Computed values

Crystal; Space group; System; Functional; Computed energy gap [eV]
Ni4SrP3; P4/mmm, No. 123; -; r²SCAN; 0.0
cubic perovskite strontium metasilicate; -; -1.6% axial strain in the [110] direction; r²SCAN; 3.8
V2Tl3Br9; P63/mmc, No. 194; -; r2SCAN+U+rVV10; 1.0
PuYLi2O6; R-3, No. 148; -; HSE06; 3.3
V6SrO11; P63/mmc, No. 194; -; r²SCAN; 0.0
Co2CaTlBr8; P-1, No. 2; -; HSE06; 0.7
Al7Mg4YC8; P3m1, No. 156; -; HSE06; 2.1
W2O3 (tungsten(III) oxide); R-3c, No. 167; -; PBEsol; 0.0
ordered Sc3Ga0.5Al0.5; P-6m2, No. 187; -; v2-sregTM; 0.0
Sr2RaSe3; P-3m1, No. 164; -; HSE06; 3.0
Nb2ZrCN2; I4mm, No. 107; -; HSE06; 0.0
Zr2Sr3O7; Ccce, No. 68; -; r²SCAN; 4.4